DFT results

SrMgNi(PO4)2 (P-1), calculated at 600 K
functional: r²SCAN+U
frequency below which phonons contribute 50% of κL: 61 1/cm
frequency below which phonons contribute 90% of κL: 201 1/cm

Zr3Rh2PdZn3 (P-62m)
functional: r2SCAN
volume-normalised absorption cross-section of a small spherical particle in water over 400–700 nm: 14 μm²/μm³
volume-normalised absorption cross-section of a small spherical particle in water over 700–1350 nm: 5.5 μm²/μm³

TlCrO3 (Pnma)
functional: r²SCAN+U and HSE06
wavenumber of the highest-lying longitudinal polar phonon: 662 1/cm

NbRu2Zn (Immm)
functional: PBEsol
volume: 14.3 Å³ per atom